DFT results

According to BEEF-vdW, KCuGaF6 (C2) has a cell volume of 290.4 Å³ and a number of formula units Z of 2.